Simulation summary

| formula | symmetry | functional | unit cell volume (8 atoms) [Å³] |
|---|---|---|---|
| monoclinic CdSc<sub>2</sub>In | C2/m, monoclinic | HSE06 | 177.4 |